DFT results

compound & space group & theory & remark & result \\
\hline
Al8CaCu4 & I4/mmm & DFT-r2SCAN & - & unit-cell volume 392.6 Å³; number of formula units Z 2; volume per atom 15.10 Å³ \\
BiInLu2O6 & R3 & r2SCAN+U & - & unit cell volume (hexagonal axes, Z = 3) 420.0 Å³; volume per atom 14.00 Å³ \\
CrNiSe2 & P-3m1 & DFT-PBEsol & - & cell volume V 62.04 Å³; number of atoms in the cell 4; volume per atom 15.51 Å³ \\
Ca4P2O & I4/mmm & DFT-r2SCAN & - & unit cell volume 304.6 Å³; number of atoms in the cell 14; volume per atom 21.76 Å³ \\
Al2Li2O12Si3Ti & P21 & DFT-r2SCAN & - & cell volume V (Z = 2) 428.8 Å³ \\
Al2Au2CaSr & P-3m1 & DFT-r2SCAN & - & volume of the conventional unit cell 141.9 Å³; number of formula units Z 1 \\
ordered Na0.5Rb0.5Au & P4/mmm & PET-OMAD-S (machine-learned potential) & - & conventional cell volume (4 atoms) 106.8 Å³ \\
AlBiTe & Cmc21 & DFT-r2SCAN & - & cell volume (12 atoms) 406.0 Å³ \\
C3GeMo3Sn & P3m1 & rVV10 & - & volume of the conventional unit cell (Z = 1) 135.6 Å³; volume per atom 16.94 Å³ \\
CsF6In2K & R3 & DFT-PBEsol & - & unit cell volume (hexagonal axes) 581.9 Å³; number of formula units Z 3 \\
ordered RuSi0.5Ge0.5 & P21 & DFT-r2SCAN & - & volume of the unit cell (8 atoms) 109.3 Å³; volume per atom 13.66 Å³ \\
As3B5GaN3 & P-6m2 & GFN1-xTB (tight binding) & doubtful: it relaxed to a cell whose proportions differ from the given one's by over 8% & unit cell volume (Z = 1) 153.5 Å³ \\
CaMgS2 & I41/amd & DFT-r2SCAN & - & volume of the unit cell 327.8 Å³; number of formula units Z 4; volume per atom 20.49 Å³ \\
ordered BaTe0.25Se0.75 & Pm-3m & PET-OMat-S (machine-learned potential) & - & cell volume (8 atoms) 314.5 Å³ \\
In15O24Sn & R-3 & DFT-r2SCAN & - & cell volume (hexagonal axes, 120 atoms) 1580 Å³ \\
TlF2 & P4/mmm & DFT-HSE06 & - & unit cell volume (6 atoms) 97.32 Å³; volume per atom 16.22 Å³ \\